Calculations on CdGa2Se3S (P1) with r²SCAN + SOC yield a depth of the split-off band below the valence-band maximum of 0.32 eV, a spin splitting of the valence band of 0.00 meV, a valence-band linear Rashba/Dresselhaus spin-splitting coefficient of 0.06 eV Å, an energy separation of the spin-split conduction bands of 0.00 meV and a spin-splitting strength α in the conduction band of 0.11 eV Å.
With r²SCAN + SOC, we obtain for SrSiF6 (Fm-3m) a depth of the split-off band below the valence-band maximum of 0.033 eV, a spin splitting of the valence band of 0.00 meV, a valence-band linear Rashba/Dresselhaus spin-splitting coefficient of 0.00 eV Å, an energy separation of the spin-split conduction bands of 0.00 meV and a spin-splitting strength α in the conduction band of 0.00 eV Å.